{"compound": "Ru₂WO₆ (ruthenium tungsten oxide)", "space_group": "P4̄2₁m, #113", "method": "r2SCAN", "remark": "the magnetic order is undecided", "magnetic moment [μB per atom]": 0.1}
{"compound": "CaBi₂SnO₆ (calcium bismuth tin oxide)", "space_group": "R3, #146", "method": "r2SCAN", "effective mass of electrons in the (001) plane [mₑ]": 1.2, "effective mass of electrons along the crystallographic c axis [mₑ]": 0.71}
{"compound": "orthorhombic Ca₂Sn(101)/tetragonal RbN₃(101) interface", "method": "r²SCAN+rVV10", "work of separation [J/m²]": 0.56, "minimum atom–atom distance between film and substrate [Å]": 2.44, "dipole potential step across the interface [eV]": 2.34}
{"compound": "Sr6Y3Cu8FeO22", "space_group": "Pmm2", "method": "r²SCAN+U", "incompressibility [GPa]": 136}
{"compound": "Au4In2Bi3", "space_group": "C2/m", "method": "r²SCAN+rVV10", "shortest Au–In bond length [Å]": 2.75, "nearest-neighbour Au–Au distance [Å]": 2.79, "shortest Au–Bi bond length [Å]": 2.89}
{"compound": "YSc2Ga9", "space_group": "P4/mmm", "method": "r2SCAN", "nearest-neighbour Ga–Ga distance [Å]": 2.87, "shortest Sc–Ga bond length [Å]": 2.88, "shortest Y–Ga bond length [Å]": 2.92}
{"compound": "CaNiCoF₆ (calcium nickel cobalt fluoride)", "space_group": "P4₂nm, #102", "method": "r²SCAN+U shifted to the HSE06 gap", "direct absorption edge (α = 1 μm⁻¹) [eV]": 6.37, "calculated onset–gap separation (E_onset − E_gap) [eV]": 1.10, "direct absorption edge (α = 10 μm⁻¹) [eV]": 6.46, "direct absorption coefficient at 589 nm [per μm]": 0.00, "η_max of an ideal 0.5 μm thick solar cell (direct transitions only) [%]": 0.0}
{"compound": "intermetallic Rh₂Pt₃Cu₂", "space_group": "R3m, #160", "system": "at 8 GPa", "method": "r2SCAN", "mean atomic volume [Å³ per atom]": 14}
{"compound": "BaSrCaWO6", "space_group": "P-1", "system": "holes", "method": "r²SCAN with spin–orbit coupling", "remark": "The holes are so heavy that they may hop rather than move in bands, which the calculation assumes", "thermoelectric power at 900 K and a carrier density of 1e+18 cm⁻³ [μV K⁻¹]": 899, "thermoelectric power at 900 K and a carrier density of 1e+19 cm⁻³ [μV K⁻¹]": 701, "thermoelectric power at 900 K and a carrier density of 1e+20 cm⁻³ [μV K⁻¹]": 502, "thermoelectric power at 900 K and a carrier density of 1e+21 cm⁻³ [μV K⁻¹]": 304}
{"compound": "ordered Ga₀.₅Al₀.₅F₃", "space_group": "R3̄, #148", "system": "Ga-site Pm", "method": "r²SCAN with HSE06 band edges", "remark": "further charges may be stable", "ZPL energy for electron capture by the +1 charge state [eV]": 6.74, "Franck-Condon shift dFC for capture of an electron by a center of charge +1 [eV]": 2.53, "mean phonon energy of the q → q − 1 electron-capture transition with q = +1 [meV]": 59, "HR factor S, lower limit (e⁻ capture, charge state +1)": 42.7, "PL band maximum ħω_max for radiative capture of a CBM electron in charge state +1 [eV]": 4.22}
{"compound": "wurtzite-stannite Cu₂ZnSiS₄(010)/rhombohedral CdCN₂(112̄0) interface", "method": "r²SCAN+rVV10", "work of separation [J/m²]": 0.522, "minimum atom–atom distance between film and substrate [Å]": 2.02, "dipole potential step across the interface [eV]": 0.977}
{"compound": "GaO", "space_group": "P41212", "system": "interstitial H", "method": "r²SCAN with HSE06 band edges", "(+1/-1) transition level above the valence band [eV]": 2.75, "(+1/-1) transition level below the conduction band [eV]": 2.11}
{"compound": "intermetallic SrNiPdIn₅", "space_group": "Imm2, #44", "method": "r2SCAN", "avg. Bader vol. (Sr) [Å3]": 21.2, "avg. Bader vol. (Ni) [Å3]": 18.1, "avg. Bader vol. (Pd) [Å3]": 23.7, "avg. Bader vol. (In) [Å3]": 24.0}
{"compound": "orthorhombic Sb₂S₃(101)/rock-salt LiF(100) heterojunction", "method": "r²SCAN+rVV10 with HSE06 band edges", "valence band offset (Sb₂S₃ relative to LiF) [eV]": 3.29, "conduction band offset (Sb₂S₃ relative to LiF) [eV]": -6.78}
{"compound": "BaMgSnSb₂ (barium magnesium tin antimonide)", "space_group": "Cmc2₁, #36", "method": "HSE06 with spin–orbit coupling", "S_undoped(300 K) with DOS scattering [μV K⁻¹]": -11, "S_undoped(600 K) with DOS scattering [μV K⁻¹]": -23, "S_undoped(900 K) with DOS scattering [μV K⁻¹]": -31}
{"compound": "BaAl2Te4", "space_group": "P4/nbm", "system": "Te vacancy", "method": "HSE06", "remark": "further charges may be stable", "(+2/0) transition level above the valence band [eV]": 0.92, "(+2/0) transition level below the conduction band [eV]": 1.34}